Calculated properties

| Formula | Space group | Theory | Field gradient Vzz (La) [×10²¹ V/m²] | Field gradient's asymmetry (La) | Quadrupole coupling size (La) [MHz] | Highest NQR line (La) [MHz] | Field gradient Vzz (Mg) [×10²¹ V/m²] |
|---|---|---|---|---|---|---|---|
| La2MgNi3As4 | P-4m2 | r2SCAN | -1.64 | 0.96 | 8.17 | 1.58 | -0.01 |